When Rh<sub>3</sub>Pt<sub>13</sub> (space group Amm2, #38) is calculated with r²SCAN, the a is 7.838 Å, the b is 7.844 Å and the unit cell dimension c is 7.832 Å.

We ran HSE06+D3 on Zn<sub>3</sub>As<sub>2</sub> (space group P4<sub>2</sub>/nmc, #137) and found that its a is 8.240 Å and its unit cell dimension c is 11.584 Å. As measured, it has a = 8.32, c = 11.76 Å (Zn3P2 type).

When Sr<sub>2</sub>UCu<sub>2</sub>S<sub>5</sub> (space group C2/m, #12) is calculated with PBEsol, the a is 12.90 Å, the b is 3.903 Å, the unit cell dimension c is 9.170 Å, the density is 5.629 g/cm3, the average nearest-neighbor distance is 2.456 Å and the angle β between the conventional lattice vectors a and c is 116.5 deg.

When Hf<sub>2</sub>Zr<sub>2</sub>N<sub>3</sub> (space group R3m, #160) is calculated with r²SCAN, the a is 3.207 Å and the unit cell dimension c is 31.83 Å.